DFT results

| Formula | Space group | System | Method | Remark | Result |
|---|---|---|---|---|---|
| Cd3PBrI2 | Pm | - | HSE06 | - | computed minimum vertical band gap 2.132 eV |
| Sn2Cd3Se2Te3 | Imm2 | - | PBEsol | - | atomic volume 27 Å^3/atom |
| CaThCl6 | R-3 | - | r2SCAN+rVV10 | - | principal EFG component Vzz at the Ca site -0.116 ×10²¹ V/m²; asymmetry parameter of the electric field gradient at Ca 0.00; Ca quadrupolar coupling magnitude 0.115 MHz; highest Ca NQR frequency 0.025 MHz; principal EFG component Vzz at the Th site -3.09 ×10²¹ V/m²; asymmetry parameter of the electric field gradient at Th 0.00 |
| ordered Ge0.5Si0.5C | R3m | pressure: 20 GPa | PBEsol | - | lowest Γ-point phonon frequency excluding acoustic modes (imaginary reported as negative) 144.8 cm-1 |
| Rb2LiDyBr6 | Fm-3m | - | HSE06 | 4f levels left out | computed minimum direct energy gap 5.37 eV |
| Sr2La2MgTi3O12 | P1 | - | r2SCAN | signs depend on the cell's orientation | piezoelectric tensor component e11 -4.37 C/m2; piezoelectric tensor component e12 -3.24 C/m2; piezoelectric tensor component e13 -0.79 C/m2; piezoelectric tensor component e14 0.06 C/m2; piezoelectric tensor component e15 -0.52 C/m2; piezoelectric tensor component e16 -0.35 C/m2 |
| Ti3V2Sn3 | P6_3/mcm | - | r2SCAN | - | net spin moment 0.0 μB/atom |
| Y5RuIn4 | P4/mmm | - | r2SCAN | - | ρ × λ (worst axis) 29.0 ×10⁻¹⁶ Ω m² |
| Ir4InB4 | P4_2/n | - | r2SCAN | - | ε2 at 0.5 eV excluding the intraband (Drude) term 36; ε2 at 0.75 eV excluding the intraband (Drude) term 31; ε2 at 1 eV excluding the intraband (Drude) term 21; ε2 at 1.25 eV excluding the intraband (Drude) term 20; ε2 at 1.5 eV excluding the intraband (Drude) term 18; ε2 at 2 eV excluding the intraband (Drude) term 17 |
| Ag2GeTe2Se | Imm2 | - | r2SCAN | - | compression modulus 46 GPa |
| CsAuSiSe3 | C2/m | - | r2SCAN+rVV10 | - | atomic volume 31 Å^3/atom |
| Ca2CuRuO6 | C2 | - | r2SCAN+U | - | Cu magnetic moment -0.86 Bohr magnetons; Ru magnetic moment 1.34 Bohr magnetons |